Calculated properties

According to PBEsol, monoclinic SiO2 in Cc has a conventional cell volume (24 atoms) of 368.2 Å³.
According to PBEsol, orthorhombic WIr2Co in Cmcm has a cell volume of 214.0 Å³, a number of atoms in the cell of 16 and a volume per atom of 13.38 Å³.
At the r²SCAN+rVV10 level, monoclinic AgHg2AlSe3S in Cm shows a unit cell volume (16 atoms) of 409.6 Å³.
According to GFN1-xTB (tight binding), YInGa4N6 in Cm has a unit cell volume (Z = 2) of 303.3 Å³.
At the PET-OMat-S (machine-learned potential) level, orthorhombic Cr6FeCoB4 in Amm2 shows a cell volume (Z = 2) of 219.9 Å³ and a volume per atom of 9.162 Å³.
At the r2SCAN level, cubic Mg2C in Fm-3m shows a conventional cell volume of 158.8 Å³ and a number of atoms in the cell of 12.
According to r²SCAN+rVV10, monoclinic AgMnP2Se6 in C2 has a unit cell volume (20 atoms) of 470.6 Å³.
According to r2SCAN, w-BN in P63mc has a volume of the unit cell of 23.58 Å³ and a number of formula units Z of 2.
At the PBEsol+D3 level, trigonal CsGeAs in P3m1 shows a unit cell volume of 88.40 Å³ and a number of atoms in the cell of 3.
According to PET-OMat-S (machine-learned potential), Li2NbSbO6 in R-3 has a unit cell volume (hexagonal axes, Z = 3) of 326.9 Å³.
According to r2SCAN, tetragonal TaMoFe4Al2 in P4/mmm has a volume of the conventional unit cell of 104.5 Å³ and a number of formula units Z of 1.
At the PET-MAD-S 1.6 (machine-learned potential) level, monoclinic Fr2Na3I2Br3 in C2/m shows a volume of the unit cell of 789.6 Å³ and a number of formula units Z of 2.
At the optB88-vdW level, orthorhombic LaPtGaSi in Cmcm shows a unit cell volume (Z = 4) of 336.1 Å³ and a volume per atom of 21.01 Å³.
At the r2SCAN level, tetragonal Mg4FeRh5 in P4/mmm shows a unit cell volume (10 atoms) of 144.5 Å³ and a volume per atom of 14.45 Å³.
At the vdW-DF2 level, cubic ZrRhCoAl in F-43m (remark: not the ground state) shows a unit-cell volume (Z = 4) of 255.3 Å³ and a volume per atom of 15.96 Å³.
According to r2SCAN, rhombohedral Sr2NF in R-3m has a unit-cell volume (hexagonal axes, 12 atoms) of 226.0 Å³.
At the r2SCAN level, tetragonal ZnRuPd6 in P4/mmm (remark: doubtful: the run may have ended in a false, metastable or unconverged electronic or spin state) shows a conventional cell volume (8 atoms) of 116.8 Å³.
According to LDA, cubic PdMgSn in F-43m has a volume of the unit cell of 243.4 Å³, a number of atoms in the cell of 12 and a volume per atom of 20.28 Å³.
According to r²SCAN+rVV10, monoclinic Hf3P4 in Pm has a volume of the conventional unit cell of 1214 Å³, a number of formula units Z of 10 and a volume per atom of 17.34 Å³.
According to LDA, trigonal PtCo2Pd in P3m1 has a unit-cell volume of 50.22 Å³, a number of atoms in the cell of 4 and a volume per atom of 12.55 Å³.
According to MACE-MPA-0 (machine-learned potential), Pb2HfRuO6 in P4/mmm has a unit cell volume of 136.9 Å³ and a number of atoms in the cell of 10.
At the AM05 level, monoclinic Ga3AlPAs3 in Cm shows a unit cell volume of 361.1 Å³, a number of formula units Z of 2 and a volume per atom of 22.57 Å³.
According to PBE, orthorhombic Li2CoH5 in Cmcm has a unit cell volume (32 atoms) of 208.3 Å³.
At the r²SCAN+D3(BJ) level, trigonal VTaCTe2 in P3m1 shows a unit cell volume (Z = 1) of 92.01 Å³ and a volume per atom of 18.40 Å³.
At the rigid-ion Morse (force field) level, orthorhombic Ba2TiSnO6 in Pmm2 (remark: doubtful) shows a conventional cell volume (Z = 1) of 134.4 Å³.
According to r²SCAN+rVV10, BaSr5GaBiO2 in P4/mmm has a unit-cell volume (10 atoms) of 274.3 Å³.
At the r2SCAN level, orthorhombic Ti6CoZn5 in Immm shows a unit cell volume (24 atoms) of 360.2 Å³.
According to r2SCAN, Na2YMoO4(PO4) in Ibca has a cell volume V of 1493 Å³ and a number of atoms in the cell of 104.
At the PET-OMAD-S+D3(BJ) (machine-learned potential) level, trigonal Ga4TeSe3 in P3m1 shows a cell volume V of 192.9 Å³ and a number of formula units Z of 1.
At the r²SCAN+rVV10 level, orthorhombic Mn3Al2Si in Cmmm shows a unit cell volume (Z = 2) of 151.5 Å³.
According to PBEsol, Rb2Cs2HgP2 in R-3m has a unit-cell volume (hexagonal axes, 21 atoms) of 862.4 Å³.
At the revPBE+D3 level, monoclinic CsBa2SnS4Cl in P2_1/c shows a cell volume of 1107 Å³ and a number of atoms in the cell of 36.